Formula	Space group	Functional	Ordinary index no at 589 nm (E ⊥ c)	Refractive index along the c axis at 589 nm
PuIn₂KBr₆	R3	r2SCAN+rVV10 shifted to the HSE06 gap	1.93	1.90
Ba2Ca2BiSbO	I4mm	r2SCAN+rVV10 shifted to the HSE06 gap	3.17	3.29